Calculated properties

| compound | space group | case | functional | net magnetization [μB/atom] |
|---|---|---|---|---|
| TaAl3 intermetallic | Pm-3m | - | r2SCAN | 0.00 |
| Cu3Co intermetallic | R-3m | - | r2SCAN | 0.46 |
| La2Ge2Si | Cmcm | - | r2SCAN | 0.00 |
| Li6NiO4 (lithium nickel oxide) | Pmmn | - | r2SCAN+U | 0.00 |
| RbNa2PuF6 (rubidium sodium plutonium fluoride) | R3 | - | r2SCAN | 0.50 |
| ScTe (scandium telluride) | P-6m2 | - | r2SCAN+rVV10 | 0.43 |
| pyrite-type NiF2 | - | - | r2SCAN+U | 0.00 |
| Hg2NiTeO6 | R-3 | - | r2SCAN+U | 0.00 |
| La11Pd4Al9 intermetallic | Cmmm | - | r2SCAN | 0.00 |
| Ga2SeS2 | Cmc21 | - | r2SCAN+rVV10 | 0.00 |
| ScTaFe2 intermetallic | Fm-3m | - | r2SCAN | 0.00 |
| Co4Ni intermetallic | I4/m | (1 1 0) face, 7.7 Å film | r2SCAN | 1.66 |
| CrHfAs2 | P-3m1 | +1% biaxial strain in the (0001) plane | PBEsol | 0.00 |
| Sc6CrIr5 intermetallic | Immm | at 6 GPa | PBEsol | 0.23 |
| LiBe4H5(BH4)4 | I4 | - | r2SCAN | 0.00 |
| Ba2Mg3Zn intermetallic | R-3m | - | r2SCAN | 0.07 |
| Cs2CeCu3F12 | R-3m | - | r2SCAN | 0.06 |
| Ca8AgN4 (calcium silver nitride) | I4/m | - | r2SCAN | 0.06 |
| SrMg2H6 (strontium magnesium hydride) | P4/mmm | - | r2SCAN+rVV10 | 0.00 |
| Eu2CdAs2 (europium cadmium arsenide) | Cmc21 | - | r2SCAN+rVV10 | 2.80 |
| MnAu2Sn3 intermetallic | R-3c | - | r2SCAN | 0.00 |
| La7Mg2N8 (lanthanum magnesium nitride) | P-3m1 | - | PBEsol | 0.00 |
| Rh2Ge | Pnma | - | OFR2 | 0.00 |
| Co24Ni5 intermetallic | I-43m | - | r2SCAN | 1.62 |